Simulation summary

CoNiSb$_2$ (10-10) surface (P-3m1)
functional: r²SCAN
surface energy per unit area: 1.04 J/m²

Zr6Co5Ru (Cmmm)
functional: r²SCAN with spin–orbit coupling
MAE per unit volume: 0.0091 MJ/m³
spin magnetization: 0.30 T

SrSnTa$_2$O$_7$ (I-4m2)
functional: HSE
computed minimum direct band gap: 3.06 eV
computed E$_g$^SOC: 1.33 eV
computed minimum direct band gap with spin-orbit coupling: 3.03 eV

MgGa$_2$F$_6$ (31-1) surface (C2/c), terminated by F over 2 F, from the bulk band edges
functional: r²SCAN
surface electron affinity (EA): 3.42 eV